Within r2SCAN, the Fe-Pd-Au compound FePd2Au3 (P-1) is found to have an energy above the hull (EAH) of 32 meV per atom, an E_coh of 3.94 eV atom⁻¹, a DOS at EF of 0.45 per eV per atom, a band value of the electronic specific heat coefficient of 6.36 mJ/(mol K²), a theoretical density of 14.98 g/cm³ and a ΔEf with SOC of -0.092 eV atom⁻¹.
WPN glass (atomic ratio W:P:N = 67:5:28) was studied in r2SCAN (remark: a learned potential made the glass), where its electronic density of states at the Fermi energy equals 0.45 per eV per atom and its band-structure Sommerfeld coefficient γ_band equals 1.3 ×10⁻⁴ k_B/K per atom.
cadmium zinc selenide (CdZn3Se4) (P-43m) was studied in r2SCAN, where its V(300 K) equals 24.37 Å³ per atom, its density at 300 K equals 5.32 g/cm³, its bulk modulus K0 in the static approximation equals 61 GPa, its bulk modulus at 0 K equals 60 GPa, its bulk modulus at 300 K equals 60 GPa and its Cp at 300 K equals 191.2 J/(mol K).
α-BP3N6 was studied in r2SCAN, where its CV at 50 K equals 4 J/(mol K), its CV at 100 K equals 24 J/(mol K), its CV at 200 K equals 76 J/(mol K), its CV at 298 K equals 121 J/(mol K), its CV at 600 K equals 196 J/(mol K) and its CV at 1000 K equals 227 J/(mol K).